Computed values

r²SCAN predicts that Ruddlesden-Popper Fe₂O₇Sr₃ (remark: the magnetic order is undecided) has a total moment μ_tot of 0.00 μB per formula unit.
r²SCAN predicts that AgCoF4 (space group Cmmm) has a total moment μ_tot of 0.00 μB per formula unit.
GGA-PBEsol predicts that CrCdSTe (space group P3m1) (remark: another spin order may be lower) has a total moment μ_tot of 3.45 μB per formula unit.
r²SCAN gives Ca₂NiP (space group Amm2) a total moment μ_tot of 0.3 μB per formula unit.
r²SCAN predicts that Cd₂La₂O₇Pd (space group C2) has a total moment μ_tot of 0.00 μB per formula unit.
r²SCAN predicts that GaPS₂Se₂ (space group P222) has a total moment μ_tot of 0.00 μB per formula unit.
GGA-PBE predicts that B₂CoFe (space group Pmn2₁) has a total moment μ_tot of 1.15 μB per formula unit.
GGA-PBEsol gives CoCuNiPtRu₄ (space group I4mm) (remark: another spin order may be lower) a total moment μ_tot of 1.60 μB per formula unit.
r²SCAN gives defect chalcopyrite mercury gallium sulfide a total moment μ_tot of 0.00 μB per formula unit.
r²SCAN gives Co₂Ni₂Pt₅ (space group I4/mmm) a total moment μ_tot of 7.80 μB per formula unit.
r2SCAN+rVV10 predicts that Ga₃N₂₀O₅₆Rh (space group P1) has a total moment μ_tot of 0.00 μB per formula unit.
r²SCAN predicts that BaIrAsO6 (space group P312) (remark: another spin order may be lower) has a total moment μ_tot of 2.00 μB per formula unit.